First-principles data

barium scandium sulfide BaSc2S4 in Cmcm, orthorhombic; r2SCAN+SOC; magnitude of the valence-band spin splitting: 0.00 meV; valence-band spin-splitting strength α_v: 0.00 eV Å; spin splitting of the conduction band: 0.00 meV; k-linear conduction-band spin-splitting coefficient: 0.00 eV Å